Computed values

ordered AlP0.5As0.5 (Pmn21, No. 31) | GFN1-xTB (tight binding) | unit cell volume (8 atoms): 171.6 Å³ | volume per atom: 21.45 Å³
ordered RhIn0.25Al0.75 (P4/mmm, No. 123) | PBEsol | unit cell volume: 111.8 Å³ | number of atoms in the cell: 8 | volume per atom: 13.98 Å³
CdGa4Bi4Te (R3m, No. 160) | optB88-vdW | unit cell volume (hexagonal axes): 1039 Å³ | number of formula units Z: 3
tantalum(IV) selenide (R-3m, No. 166) | vdW-DF2 | volume of the unit cell (hexagonal axes): 230.6 Å³ | number of atoms in the cell: 9
indium monophosphide (I4/m, No. 87) | PBEsol | cell volume: 339.3 Å³ | number of formula units Z: 8
In3Pt2 (C2/m, No. 12) | PET-OMat-S (machine-learned potential) | cell volume (10 atoms): 208.4 Å³
AgZrSnS4 (Imma, No. 74) | r²SCAN | unit cell volume (28 atoms): 644.6 Å³
Hg5SeTe4 (I-4, No. 82) | r²SCAN | cell volume V: 686.3 Å³ | number of formula units Z: 2
PdPtNi2 (P4mm, No. 99) | PBE | unit-cell volume: 53.16 Å³ | number of atoms in the cell: 4
YAgF4 (P4/mmm, No. 123) | LDA | unit cell volume (6 atoms): 79.54 Å³
CaSn2Ge3Te6 (Pm, No. 6) | rev-vdW-DF2 | volume of the unit cell (12 atoms): 368.6 Å³
ScPt2Zn (Fm-3m, No. 225) | PBE | cell volume V (Z = 4): 260.0 Å³ | volume per atom: 16.25 Å³
K2NaTlV2O6F2 (P-3m1, No. 164) | BEEF-vdW | unit cell volume (14 atoms): 252.7 Å³ | volume per atom: 18.05 Å³
Zr2CdN (Cmcm, No. 63) | r²SCAN | unit-cell volume: 272.3 Å³ | number of atoms in the cell: 16
ZrSn2 (Cmcm, No. 63) | r²SCAN | unit cell volume (12 atoms): 277.4 Å³
Be2ZnCdSe4 (I-4, No. 82) | PBEsol | unit cell volume: 328.6 Å³ | number of formula units Z: 2
MnPt4Co5 (P4/m, No. 83) | PBEsol | unit cell volume: 126.1 Å³ | number of formula units Z: 1
dibarium titanate (Cmcm, No. 63) | r²SCAN | unit cell volume: 430.6 Å³ | number of atoms in the cell: 28
W4S4Se3Te (Pm, No. 6) | rev-vdW-DF2 | cell volume: 239.5 Å³ | number of atoms in the cell: 12 | volume per atom: 19.96 Å³
Ru2CoAgAl6 (Amm2, No. 38) | HSE06 | volume of the conventional unit cell: 273.7 Å³ | number of atoms in the cell: 20
Cs2CoSe2F (P-3m1, No. 164) | HSE06 | volume of the unit cell (Z = 1): 146.6 Å³ | volume per atom: 24.43 Å³
γ-zirconium monohydride | PET-OMat-S (machine-learned potential) | unit cell volume: 52.33 Å³ | number of formula units Z: 2
CoFeSeS3 (Pm, No. 6) | r²SCAN | unit cell volume: 88.32 Å³ | number of formula units Z: 1 | volume per atom: 14.72 Å³
Hf4Rh7Ge6 (Im-3m, No. 229) | r²SCAN | volume of the unit cell (34 atoms): 534.8 Å³
Zr2GaS4 (P2/m) | optB86b-vdW | unit cell volume (Z = 1): 163.7 Å³
ordered PbS0.4Se0.6 (R3m, No. 160) | r²SCAN+SOC | conventional cell volume (hexagonal axes, 30 atoms): 1101 Å³
Co2NiCu5 (C2/m, No. 12) | EAM (force field) | unit cell volume (Z = 2): 191.3 Å³ | volume per atom: 11.96 Å³
MgHgZn3S5 (R3m) | HSE06 | cell volume (hexagonal axes): 649.4 Å³ | number of formula units Z: 3 | volume per atom: 21.65 Å³
D023 zirconium trialuminide (I4/mmm, No. 139) | SevenNet-0 (machine-learned potential) | volume of the unit cell (Z = 4): 279.7 Å³ | volume per atom: 17.48 Å³
AgAlTe2 (I-42d) | HSE06 | unit cell volume: 492.8 Å³ | number of formula units Z: 4
BaMgTe2 (Cmcm) | PBEsol | volume of the unit cell: 568.3 Å³ | number of atoms in the cell: 16 | volume per atom: 35.52 Å³
Hg2ZnSSe2 (Imm2, No. 44) | PBEsol | volume of the conventional unit cell: 302.9 Å³ | number of formula units Z: 2